Computed values

Fe(TeO3)F (P21/c) by r2SCAN+U -> elastic constant (C46) 0.6 GPa
Mn₂Ni₉As (P4/mmm) by r2SCAN meta-GGA (remark: metallic, and in good metals electrons carry most of the heat) -> bulk over shear modulus 2.10, longitudinal sound speed 5.92 km/s, transverse sound speed 3.20 km/s, mean sound speed 3.57 km/s, Debye temperature 475 K, minimum lattice thermal conductivity 1.4 W/(m K)
HfMnNi₆ (P6₃/mmc) by r2SCAN meta-GGA -> states at the Fermi level 0.67 per eV per atom
CaInF₅ (C2/c) by r2SCAN meta-GGA -> elastic constant (C11) 168 GPa, elastic constant (C12) 17.2 GPa, elastic constant (C13) 54.5 GPa, elastic constant (C22) 138 GPa, elastic constant (C23) 50.1 GPa, elastic constant (C33) 106 GPa
Fe₃TiV₂(PO₄)₆ (P1) by HSE06 hybrid DFT -> calculated least direct gap 1.18 eV
Ag₂ZnO₄ (Fd3̄m) by revTPSS (remark: doubtful: a missing or small moment may come from starting with too little spin, or none) -> density of states within about 0.4 eV of the Fermi level 1.018 states/eV per atom
In₈As₂Se₉ (P3) by r2SCAN+rVV10 -> formation energy -0.6 eV/atom
MgZn₂O₃ (Imm2) by r2SCAN meta-GGA -> highest phonon frequency 638 cm-1, highest longitudinal phonon frequency at gamma 638 cm-1, mean phonon frequency 348 cm-1, Debye temperature of the mean phonon frequency 668 K, widest phonon gap 16 cm-1, zero point energy 64.8 meV/atom
Mo(211) surface, Mo-terminated, with Mo beneath by r2SCAN meta-GGA -> outer atoms move out from slab middle (Mo) -0.20 Å
cubic GaSb(110)/cubic MgO(100) by r2SCAN+rVV10 -> work of separation 0.27 J/m², shortest distance across 3.26 Å, interface dipole 0.10 eV
MnPtAl(0001) surface (P6₃/mmc), Mn-terminated, with PtAl beneath by r2SCAN meta-GGA -> work function 3.2 eV
Ca₂MgAu₂ (C2/m) by r2SCAN meta-GGA -> states at Fermi level with spin-orbit coupling 0.47 per eV per atom